Within SevenNet-0 (machine-learned potential), beta-NaFeO2-type ZnGeN2 is found to have a cell volume V of 187.9 Å³, a number of formula units Z of 4 and a volume per atom of 11.74 Å³.
thortveitite-type Cu2As2O7 was studied in GGA-PBEsol (remark: not the ground state), where its conventional cell volume (Z = 2) equals 273.3 Å³.
Within r²SCAN, hexagonal Ga2Mg (P6/mmm, hexagonal) is found to have a cell volume of 54.15 Å³, a number of atoms in the cell of 3 and a volume per atom of 18.05 Å³.
cubic Be4PtMg (F-43m, cubic) was studied in r²SCAN, where its volume of the conventional unit cell equals 243.8 Å³ and its number of atoms in the cell equals 24.
MgZn3S2Se2 (Amm2) was studied in PET-OMAD-S (machine-learned potential), where its unit-cell volume equals 345.4 Å³ and its number of formula units Z equals 2.
Within GGA-PBEsol, triclinic Lu4Se5S (P-1, triclinic) is found to have a unit cell volume of 252.8 Å³, a number of atoms in the cell of 10 and a volume per atom of 25.28 Å³.
Within AM05, half-Heusler SnPtTi is found to have a volume of the unit cell (Z = 4) of 234.4 Å³ and a volume per atom of 19.54 Å³.
Within GGA-PBE, Sc2AlInN4 (Pmmm) is found to have a volume of the unit cell (8 atoms) of 90.33 Å³ and a volume per atom of 11.29 Å³.
Co2HfSi2 (Fmmm) was studied in HSE06, where its conventional cell volume equals 259.4 Å³, its number of formula units Z equals 4 and its volume per atom equals 12.97 Å³.
Within LDA, orthorhombic PbBr2 (Cmce, orthorhombic) (remark: doubtful: a label or description may not fit the structure that was computed) is found to have a unit cell volume of 403.7 Å³, a number of atoms in the cell of 12 and a volume per atom of 33.64 Å³.
Fe3Co2Ni (P-3m1) was studied in GGA-PBE, where its cell volume V equals 69.60 Å³ and its number of atoms in the cell equals 6.
Within r²SCAN, rhombohedral Al3In2As4Sb (R3m, rhombohedral) is found to have a unit cell volume (hexagonal axes, 30 atoms) of 789.3 Å³.
NdVO4 (I41/amd) was studied in HSE06, where its cell volume (Z = 4) equals 347.3 Å³ and its volume per atom equals 14.47 Å³.
Within r2SCAN+U+rVV10, TiTeCl2 (C2/m) is found to have a unit cell volume (16 atoms) of 454.2 Å³.
Within r2SCAN+rVV10, orthorhombic UAuRbSe3 (Cmcm, orthorhombic) is found to have a volume of the unit cell (24 atoms) of 672.2 Å³.
tetragonal Pd2LaB2C (I4/mmm, tetragonal) was studied in r²SCAN, where its unit cell volume equals 161.4 Å³ and its number of atoms in the cell equals 12.